Computed values

formula & symmetry & method & result \\
\hline
tetragonal BaMg2Sb2 & I4/mmm & PBEsol & unit cell volume (Z = 2) 298.1 Å³; volume per atom 29.81 Å³ \\
rhombohedral strontium nitride chloride & R-3m & vdW-DF2 & unit cell volume (hexagonal axes) 292.7 Å³; number of atoms in the cell 12 \\
Ba4Nb2O9 & P-3m1 & SevenNet-l3i5 (machine-learned potential) & unit cell volume 265.7 Å³; number of formula units Z 1; volume per atom 17.71 Å³ \\
tetragonal Al3BiTe2 & I4/mmm & PBEsol & unit cell volume 295.1 Å³; number of atoms in the cell 12; volume per atom 24.59 Å³ \\
CaFeOTe & Cmcm & PBEsol & cell volume 310.0 Å³; number of atoms in the cell 16 \\
monoclinic Mn10Fe2InGa3 & Pm & PBE & unit cell volume 201.9 Å³; number of formula units Z 1 \\
monoclinic KGaTe2 & C2/m & WC & unit-cell volume 243.7 Å³; number of formula units Z 2; volume per atom 30.46 Å³ \\
In2B3As2Sb3 & Imm2 & HSE06 & unit cell volume (Z = 2) 435.6 Å³; volume per atom 21.78 Å³ \\
cesium silver antimony chloride double perovskite & - & BLYP & unit-cell volume (Z = 4) 1368 Å³ \\
cubic MgScCuZn & F-43m & PET-OMat-S (machine-learned potential) & unit cell volume 272.4 Å³; number of formula units Z 4 \\
MgNiTa4O12 & Cmmm & PBE0 & cell volume V (Z = 2) 408.2 Å³; volume per atom 11.34 Å³ \\
tetragonal SnCd2HgS4 & I-42m & PBEsol & cell volume (16 atoms) 429.8 Å³ \\
rhombohedral ordered Cd0.6Zn0.4S0.8Se0.2 & R3m & HSE06 & volume of the unit cell (hexagonal axes) 715.4 Å³; number of atoms in the cell 30 \\
tetragonal Ga4SnSb2Se & I-42m & r2SCAN+rVV10 & unit cell volume 439.5 Å³; number of formula units Z 2 \\
tetragonal LiLaBi2 & P4/nmm & r2SCAN+rVV10 & unit cell volume 225.8 Å³; number of atoms in the cell 8 \\
rhombohedral Ga4BP5 & R3m & LDA & cell volume V (hexagonal axes, Z = 3) 544.6 Å³; volume per atom 18.15 Å³ \\
monoclinic SnPbSi3Ge5 & Cm & LAK & unit-cell volume (20 atoms) 513.3 Å³; volume per atom 25.66 Å³ \\
K2CuTlF6 & Fm-3m & r²SCAN & unit cell volume (40 atoms) 639.1 Å³ \\
orthorhombic tridymite (silicon dioxide) & C2221 & rigid-ion Morse (force field) & cell volume 364.9 Å³; number of atoms in the cell 24 \\
MoRh7 & Fm-3m & r²SCAN & conventional cell volume 444.5 Å³; number of atoms in the cell 32; volume per atom 13.89 Å³ \\
monoclinic Na4NiO4 & C2/m & r²SCAN & unit cell volume (18 atoms) 230.2 Å³; volume per atom 12.79 Å³ \\
orthorhombic Ti3Ta & Imm2 & EAM (force field) & unit cell volume 142.1 Å³; number of formula units Z 2 \\
monoclinic Ni2Pd4AgAu3 & C2/m & r²SCAN & volume of the conventional unit cell 606.8 Å³; number of formula units Z 4; volume per atom 15.17 Å³ \\
tetragonal CaScPt2 & P4/mmm & r²SCAN & unit cell volume (4 atoms) 77.24 Å³ \\